Simulation summary

Crystal & Space group & System & Functional & Remark & Result \\
\hline
cubic Co5CuTe8 & F-43m & - & r2SCAN & - & log moment slope with log volume 2.77; hydrostatic bulk modulus 73.2 GPa \\
SrV0.75Ru0.25O3 & Pm-3m & randomly mixed alloy & r2SCAN+U & - & mean sizes of spin moments in atomic spheres (V) 0.71 μB; mean sizes of spin moments in atomic spheres (Ru) 0.86 μB \\
monoclinic TiCrAgS4 & P2/m & - & r2SCAN & - & electron mass (along b) 0.25 m_e; electron mass (at 3° from [101]) 0.56 m_e; electron mass (at 2° from [10−1]) 18 m_e \\
V4Al2CN & P-3m1 & - & r2SCAN & - & field gradient Vzz (Al) -3.51 ×10²¹ V/m²; field gradient's asymmetry (Al) 0.00; quadrupole coupling size (Al) 12.4 MHz; highest NQR line (Al) 3.73 MHz; field gradient Vzz (C) 0.17 ×10²¹ V/m²; field gradient's asymmetry (C) 0.00 \\
Ca2Pt3CuAs4 & P-4m2 & - & r2SCAN & - & plasma frequency 4.07 eV; rms Fermi velocity 6.95 ×10⁵ m/s; resistivity times mean free path 21.4 ×10⁻¹⁶ Ω m²; lowest plasma frequency 3.03 eV; highest plasma frequency 4.50 eV; resistivity times mean free path along best axis 17.4 ×10⁻¹⁶ Ω m² \\
amorphous Ge11Se81S8 & - & - & r2SCAN+rVV10 & a learned potential made the glass & density 4.006 g/cm³; Young's modulus 11.645 GPa; mean coordination 2.220; mean bond length 2.348 Å; formation energy -0.012 eV/atom \\
cubic Pt3V (110) & Pm-3m & top layer 2 Pt, then VPt & r2SCAN & - & work function 5.0 eV \\
triclinic FeNi3Y4O12 & P-1 & - & r2SCAN+U & - & states at the Fermi level 0.12 per eV per atom \\
amorphous Si78Mg15Y7 oxide & - & - & HSE06 & a learned potential made the glass & calculated gap with tail states 5.780 eV \\
hexagonal Ni3ScY2Si3 & P-6m2 & - & r2SCAN & - & calculated band gap 0.0 eV \\
orthorhombic Y4SrSe6 & Cmcm & - & r2SCAN+rVV10 & - & volume 26 Å³/atom \\
monoclinic lithium yttrium tungstate (100) & P2/c & top layer O, then half a layer of Li and O & r2SCAN & - & tensile surface stress averaged over directions 1.2 N/m \\
Sr2Ag4SbAs3 & P-4m2 & - & r2SCAN & - & shear modulus 14.6 GPa; Young's modulus 40.8 GPa; Poisson ratio 0.39; density 6.82 g/cm³; hydrostatic bulk modulus 64.3 GPa \\
monoclinic PtCa2Sb2 & C2/m & - & r2SCAN+rVV10 & - & calculated band gap with spin-orbit coupling 0.00 eV \\
monoclinic CaCm2Te4 & P2/m & - & r2SCAN+rVV10 shifted to the HSE06 gap & - & calculated onset above band gap 0.68 eV; onset of direct absorption at 10 per μm 2.30 eV; direct absorption at 589 nm 2.0 per μm; efficiency of an ideal solar cell 0.5 μm thick by direct absorption 15.9 % \\
FeOCl-type titanium nitride iodide & - & - & r2SCAN + spin-orbit coupling & The undoped crystal's own electrons and holes change the coefficient by 10 μV/K or more up to 10¹⁹ per cm³ at 300 K, up to 10²⁰ at 600 K and up to 10²⁰ at 900 K, and the second set's often at heavier doping and lower temperature too. Those values, of which some even have their sign reversed, hang on the gap, and on giving electrons and holes the same relaxation time. r2SCAN usually makes a gap too narrow. HSE06 gives these bands a gap of 0.47 eV & undoped Seebeck coefficient with scattering by density of states (300 K) 28 μV/K; undoped Seebeck coefficient with scattering by density of states (600 K) -6 μV/K; undoped Seebeck coefficient with scattering by density of states (900 K) -31 μV/K \\